Calculations on LiZr3PO5 (P3m1, No. 156) with HSE06 yield a total spin moment per formula unit of 0.00 μB.

Calculations on MnAl (P4/mmm) with rVV10 (remark: other calculations of this phase find no net moment) yield a total spin moment per formula unit of 2.19 μB.

Calculations on ZrI3 (Pmmn, No. 59) with r²SCAN+rVV10 yield a total spin moment per formula unit of 0.00 μB.

Calculations on Ba2Bi3 (Immm, No. 71) with r²SCAN+rVV10 yield a total spin moment per formula unit of 0.00 μB.